First-principles data

Compound	Space group	System	Method	Remark	Result
EuLu2Te4	P2/m	-	r2SCAN+rVV10	-	zz component of the Eu electric-field-gradient tensor in its principal axis system -4.72 ×10²¹ V/m²; Eu-site field-gradient asymmetry parameter 0.38; magnitude of the Eu quadrupole coupling constant 103 MHz; frequency of the uppermost Eu NQR line 30.1 MHz
Mg3Ni2	R-3, no. 148	-	r2SCAN meta-GGA	-	density of electronic states at εF 0.50 per eV per atom
CrMg6O8	Fm-3m, no. 225	-	r2SCAN+U	-	electron DOS effective mass 4.5 mₑ; effective DOS Nc (T = 300 K) 2.4e+20 per cm³; energy separation to the next conduction band of the same spin 2.79 eV; energy offset to the CBM of the other spin channel 1.49 eV; effective hole mass 8.3 mₑ; effective hole mass for density of states calculations 9.9 mₑ
chalcopyrite CuBSe2	I-42d	-3% uniaxial strain along [110]	RS-DDH	-	calculated bandgap energy 2.38 eV
Co2Mg3O7	Cmc2_1, no. 36	-	r2SCAN+U	-	electron m* (∥ b) 0.78 mₑ; effective electron mass in the c direction 0.93 mₑ
Si2N2O	Cmc21	vacancy of O next to a vacancy of Si	HSE06 hybrid DFT	the host may rearrange around v_Si(-2); v_Si can rearrange into a lower defect	Eb (positive = bound) for Fermi level in the middle of the gap 2.97 eV
Cl3F2Rb2Sb	P-1, no. 2	-	r2SCAN+rVV10	-	number of 3p electrons per chlorine atom in filled states 5.6; occupied Cl 3p band center relative to the valence band maximum -2.24 eV; number of 2p electrons per fluorine atom in filled states 5.6; occupied F 2p band center relative to the valence band maximum -4.79 eV
MoPdRh6	P4/mmm, no. 123	-	r2SCAN meta-GGA	-	mean atoms-in-molecules (AIM) basin volume for Mo 12.1 Å³; mean atoms-in-molecules (AIM) basin volume for Rh 14.3 Å³; mean atoms-in-molecules (AIM) basin volume for Pd 14.3 Å³
Ca3Ga3PdSi2	P-62m, no. 189	-	r2SCAN meta-GGA	-	zz component of the Ca electric-field-gradient tensor in its principal axis system -0.72 ×10²¹ V/m²; Ca-site field-gradient asymmetry parameter 0.04; magnitude of the Ca quadrupole coupling constant 0.709 MHz; frequency of the uppermost Ca NQR line 0.152 MHz; zz component of the Pd electric-field-gradient tensor in its principal axis system 0.51 ×10²¹ V/m²; Pd-site field-gradient asymmetry parameter 0.00
Ag2GaSr	Pnma, no. 62	-	r2SCAN meta-GGA	-	bulk resistivity times mean free path along the axis where the product is largest 59.4 ×10⁻¹⁶ Ω m²
GePdPt	P6_3mc, no. 186	-	DFT (PBEsol)	-	calculated bandgap energy 0.00 eV
Al3GaNi2	P-4m2, no. 115	-	r2SCAN meta-GGA	-	bulk elastic modulus 123 GPa
AgAu	P4/nmm, no. 129	-	HSE03+SOC	-	average DOS within approximately ±0.2 eV of the Fermi level 0.267 states/eV per atom
Li3PaS4	P2/c, no. 13	-	HSE06 hybrid DFT	-	calculated minimum vertical gap between the valence and conduction bands 2.83 eV; calculated band gap in the presence of spin-orbit coupling 2.68 eV; calculated direct band gap with SOC 2.73 eV
N2OTi2	P1, no. 1	-	r2SCAN+rVV10	-	calculated bandgap energy 1.32 eV
Co2CuLa4	Cmcm, no. 63	-	r2SCAN meta-GGA	-	density of electronic states at εF 0.83 per eV per atom